First-principles data

rock-salt lanthanum antimonide (Fm-3m, No. 225) | r2SCAN+rVV10 | rms displacement along one axis at 298 K (La) 0.087 Å | rms displacement along one axis at 298 K (Sb) 0.089 Å